DFT results

Compound, Symmetry, System, Theory, Result
A15 V3Ge, -, "Na atom occupying a Ge lattice site, 1 in 8", HSE06, density of states within about 0.4 eV of the Fermi level 0.684 states/eV per atom
MoRu2Ge, #123, -, r2SCAN, reflectance (450 nm) 56 %; reflectance (550 nm) 58 %; reflectance (633 nm) 62 %; reflectance (650 nm) 63 %
BaMg2Si2, I4/mmm, -, r2SCAN, absorption of a small sphere in water (400 to 700 nm) 10 μm²/μm³; absorption of a small sphere in water (700 to 1350 nm) 3.1 μm²/μm³
BaTeO4, Pbcn, -, r2SCAN, mean electron effective mass 0.61 m_e